Calculated properties

Calculations on a vacant Sr site in rhombohedral Ba6SrZr(BO3)6 (R-3, rhombohedral) (in the growth that favours it most) with r2SCAN with HSE06 band edges (remark: further charges may be stable) yield a formation energy (charge 0, Fermi level at VBM) of 4.84 eV, a formation energy (charge -1, Fermi level at VBM) of 5.27 eV and a formation energy (charge -2, Fermi level at VBM) of 7.03 eV. With r2SCAN, we obtain for orthorhombic strontium bismuth tantalate (Aea2, orthorhombic) a density ρ of 8.61 g/cm3. As measured, SrBi2Ta2O9 (Cmc21) has a density of 8.801 g/cm³ (from XRD lattice parameters).